{"formula": "tritin tetroxide (Sn3O4)", "sg": "Pbam, no. 55", "xc": "r2SCAN", "αh": 2.29, "hole polaron stabilization energy [meV]": 112, "hole polaron effective mass [m_0]": 1.5, "effective LO phonon energy ħω_LO [meV]": 48}
{"formula": "CaSn4Te5", "sg": "Immm, no. 71", "xc": "r2SCAN+rVV10 and r2SCAN", "αh": 0.279, "hole polaron stabilization energy [meV]": 4.0, "hole polaron effective mass [m_0]": 0.074, "effective LO phonon energy ħω_LO [meV]": 14}
{"formula": "scandium(III) telluride (Sc2Te3)", "sg": "R-3, no. 148", "xc": "r2SCAN+rVV10 and r2SCAN", "αh": 0.424, "hole polaron stabilization energy [meV]": 13, "hole polaron effective mass [m_0]": 0.28, "effective LO phonon energy ħω_LO [meV]": 30}
{"formula": "C4H14F5N2Sc", "sg": "Ibam, no. 72", "xc": "r2SCAN+rVV10 and r2SCAN", "αh": 10.7, "effective LO phonon energy ħω_LO [meV]": 46}
{"formula": "type-II clathrate silicon", "xc": "r2SCAN", "αh": 0.001, "hole polaron stabilization energy [meV]": 0.037, "hole polaron effective mass [m_0]": 0.45, "effective LO phonon energy ħω_LO [meV]": 35}